When Mo15S19 (#176) is calculated with r2SCAN, the average Bader charge of Mo is 1.03 e and the average Bader charge of S is -0.81 e.
We ran r2SCAN on LaScAg2Sn2 (P3m1) and found that its average Bader charge of La is 1.47 e, its average Bader charge of Sc is 1.55 e, its average Bader charge of Ag is -0.75 e and its average Bader charge of Sn is -0.76 e.
When La6YAg5 (#65) is calculated with r2SCAN, the average Bader charge of La is 1.10 e, the average Bader charge of Y is 0.74 e and the average Bader charge of Ag is -1.47 e.
When Pd2Hg5 (P4/mbm) is calculated with r2SCAN, the average Bader charge of Pd is -0.09 e and the average Bader charge of Hg is 0.04 e.
We ran r2SCAN on V6NiIr5 (P2/m) and found that its average Bader charge of V is 1.14 e, its average Bader charge of Ni is -0.46 e and its average Bader charge of Ir is -1.28 e.
We ran r2SCAN on Sr3Ga8Al3 (#71) and found that its average Bader charge of Sr is 1.30 e, its average Bader charge of Ga is -0.61 e and its average Bader charge of Al is 0.33 e.
We ran r2SCAN on Hf2InAl (#123) and found that its average Bader charge of Hf is 0.69 e, its average Bader charge of In is -0.74 e and its average Bader charge of Al is -0.64 e.
When C6H6N10O8 (P-1) is calculated with r²SCAN+rVV10, the average Bader charge of C is 0.82 e, the average Bader charge of H is 0.50 e, the average Bader charge of O is -0.50 e and the average Bader charge of N is -0.39 e.
When La2Y3Ga4 (#14) is calculated with r2SCAN, the average Bader charge of La is 1.33 e, the average Bader charge of Y is 1.51 e and the average Bader charge of Ga is -1.79 e.
We ran r²SCAN+rVV10 on Bi3P (#160) and found that its average Bader charge of Bi is 0.23 e and its average Bader charge of P is -0.70 e.
When Tl3USn2Se6 (#12) is calculated with r²SCAN+rVV10, the average Bader charge of Tl is 0.55 e, the average Bader charge of U is 1.94 e, the average Bader charge of Sn is 0.97 e and the average Bader charge of Se is -0.92 e.
When EuNi2P4 (#70) is calculated with r2SCAN, the average Bader charge of Eu is 1.47 e, the average Bader charge of Ni is 0.04 e and the average Bader charge of P is -0.39 e.
We ran r2SCAN on Cs3Ag2F9 (#164) and found that its average Bader charge of Cs is 0.93 e, its average Bader charge of Ag is 1.52 e and its average Bader charge of F is -0.65 e.
We ran r²SCAN+rVV10 on La3N2 (P-3m1) and found that its average Bader charge of La is 1.27 e and its average Bader charge of N is -1.82 e.
We ran r²SCAN+rVV10 on Bi3ScS6 (#11) and found that its average Bader charge of Bi is 1.34 e, its average Bader charge of Sc is 1.88 e and its average Bader charge of S is -0.98 e.
When CaLaAg3 (Cmcm) is calculated with r2SCAN, the average Bader charge of Ca is 1.33 e, the average Bader charge of La is 1.51 e and the average Bader charge of Ag is -0.94 e.
When Ca2Ni3IrGe4 (#115) is calculated with r2SCAN, the average Bader charge of Ca is 1.40 e, the average Bader charge of Ni is -0.40 e, the average Bader charge of Ir is -1.01 e and the average Bader charge of Ge is -0.15 e.
When Tl2Pb3I8 (#12) is calculated with r²SCAN+rVV10, the average Bader charge of Tl is 0.63 e, the average Bader charge of Pb is 1.01 e and the average Bader charge of I is -0.54 e.
We ran r2SCAN on Fe5Ir (#65) and found that its average Bader charge of Fe is 0.25 e and its average Bader charge of Ir is -1.23 e.
When Mg2NbN3 (#15) is calculated with r2SCAN, the average Bader charge of Mg is 1.72 e, the average Bader charge of Nb is 2.39 e and the average Bader charge of N is -1.94 e.
We ran r2SCAN on Co4Ni8Cu (#12) and found that its average Bader charge of Co is 0.19 e, its average Bader charge of Ni is -0.09 e and its average Bader charge of Cu is -0.04 e.
When PtInGe (#12) is calculated with r2SCAN, the average Bader charge of Pt is -1.12 e, the average Bader charge of In is 0.69 e and the average Bader charge of Ge is 0.43 e.
We ran r2SCAN on Sc4Mg5Ag (#123) and found that its average Bader charge of Sc is 0.87 e, its average Bader charge of Mg is -0.26 e and its average Bader charge of Ag is -2.15 e.
When ErCoSi2 (#63) is calculated with r2SCAN, the average Bader charge of Er is 1.63 e, the average Bader charge of Co is -1.07 e and the average Bader charge of Si is -0.28 e.